Simulation summary

| formula | symmetry | theory | result |
|---|---|---|---|
| Ca1 P1 Pt3 | I4mm, #107 | r2SCAN | volume of the unit cell 174.1 Å³; number of atoms in the cell 10 |
| S3 Sc1 Y1 | R3c, #161 | PBEsol | volume of the unit cell (hexagonal axes, 30 atoms) 670.8 Å³ |
| Ag1 S6 Sb2 Ta1 | R$\bar{3}$m, #166 | r²SCAN+rVV10 | volume of the unit cell (hexagonal axes, 30 atoms) 814.2 Å³ |
| ilmenite-type AgSbO$_{3}$ | - | PBEsol | volume of the unit cell (hexagonal axes) 409.4 Å³; number of atoms in the cell 30 |
| BaBeGeO4 | Cm | r2SCAN | volume of the unit cell 202.2 Å³; number of atoms in the cell 14 |
| Be1 N2 Si1 | P$\bar{3}$m1, #164 | r²SCAN+rVV10 | volume of the unit cell (Z = 2) 69.84 Å³; volume per atom 8.730 Å³ |
| Mg1 O6 Pt1 Sr3 | R$\bar{3}$c, #167 | LDA | volume of the unit cell (hexagonal axes, 66 atoms) 856.5 Å³ |
| Cr2 Mg1 O4 | Cmcm, #63 | r2SCAN | volume of the unit cell 260.7 Å³; number of atoms in the cell 28 |
| Ca3 Pt8 Y1 | R3m, #160 | r2SCAN | volume of the unit cell (hexagonal axes) 671.8 Å³; number of formula units Z 3 |
| Bi1 K2 Li1 | Cmcm, #63 | r²SCAN+rVV10 | volume of the unit cell (Z = 4) 586.1 Å³; volume per atom 36.63 Å³ |
| Ag10PtAu | Fmmm | HSE12s | volume of the unit cell 840.0 Å³; number of atoms in the cell 48; volume per atom 17.50 Å³ |
| In1 Se8 W4 | F$\bar{4}$3m, #216 | r2SCAN | volume of the unit cell 1115 Å³; number of formula units Z 4; volume per atom 21.45 Å³ |
| C4 Ge1 Pb3 Si1 Sn1 | P1, #1 | r2SCAN | volume of the unit cell (Z = 1) 180.7 Å³ |
| YAgO2 | P2/m | rMS-RPBEl | volume of the unit cell 127.8 Å³; number of atoms in the cell 8 |
| PbAl2O4 | Ama2 | r2SCAN | volume of the unit cell (Z = 4) 394.8 Å³ |
| Ba2SbNbO6 | P4/mmm | PBEsol | volume of the unit cell 147.5 Å³; number of formula units Z 1; volume per atom 14.75 Å³ |
| Ba1 La1 Sr4 | Amm2, #38 | PBEsol | volume of the unit cell (12 atoms) 581.8 Å³ |
| Au2 Ga1 Mg3 | P$\bar{3}$m1, #164 | r2SCAN | volume of the unit cell 106.5 Å³; number of formula units Z 1 |
| Ba3 Mn2 O5 | Immm, #71 | PBE+U | volume of the unit cell 350.6 Å³; number of atoms in the cell 20 |
| matlockite-type BaBrF | P4/nmm | PBE0 | volume of the unit cell 153.7 Å³; number of formula units Z 2 |
| Na2Tl7 | P-31m | r2SCAN | volume of the unit cell (Z = 1) 258.3 Å³ |
| Ga4 Re1 | Im$\bar{3}$m, #229 | r2SCAN | volume of the unit cell (Z = 2) 190.4 Å³ |
| In1 O3 Sb1 | Pnma, #62 | r²SCAN+rVV10 | volume of the unit cell 266.2 Å³; number of atoms in the cell 20 |
| sulvanite Cu3NbSe4 | P-43m | PBEsol | volume of the unit cell (Z = 1) 174.8 Å³; volume per atom 21.85 Å³ |
| Magnéli phase Ti$_{4}$O$_{7}$ | - | PET-OMATPES (a learned potential that was trained on r²SCAN), at its own relaxed structure and not DFT's | volume of the unit cell (22 atoms) 232.8 Å³; volume per atom 10.58 Å³ |
| Mg3Zn3S2Se2Te2 | P1 | PBEsol | volume of the unit cell 298.7 Å³; number of atoms in the cell 12; volume per atom 24.89 Å³ |
| Ag1 F4 H3 | R$\bar{3}$c, #167 | r2SCAN | volume of the unit cell (hexagonal axes) 478.1 Å³; number of atoms in the cell 48 |
| ScIn2AlN4 | Pmm2 | PBE | volume of the unit cell 92.67 Å³; number of atoms in the cell 8 |
| As1 C6 Sb1 Ti8 | P2/m, #10 | PET-MAD-S 1.6 (machine-learned potential) | volume of the unit cell (16 atoms) 194.8 Å³ |
| Sr2Ca2Bi2S | I4/mmm | r²SCAN+rVV10 | volume of the unit cell (14 atoms) 469.3 Å³ |
| Cd3HgTe4 | Pm-3m | SevenNet-0 (machine-learned potential) | volume of the unit cell 233.4 Å³; number of formula units Z 1; volume per atom 29.17 Å³ |
| Au3 Mg2 Y2 Zn1 | I4mm, #107 | r²SCAN+SOC | volume of the unit cell 322.9 Å³; number of formula units Z 2; volume per atom 20.18 Å³ |